Calculated properties

aluminum vanadium oxide AlVO₄ in I4̄, no. 82 by r²SCAN+U => volume 20.2 Å³ per atom
tantalum ruthenium germanide TaRuGe in P4/nmm, no. 129 by DFT-PBEsol => formation energy -0.33 eV per atom
Nb₂CAs MAX phase by r²SCAN+rVV10 => density 7.93 g/cm³, cohesive energy 6.86 eV/atom, states at Fermi level 0.33 per eV per atom [observed: density 8.025 g/cm³ (theoretical density from lattice parameters)]
PbTa2O6 in P4/mmm by DFT (r2SCAN) => density 8.86 g/cm³, energy above competing phases 35 meV/atom, cohesive energy 6.71 eV/atom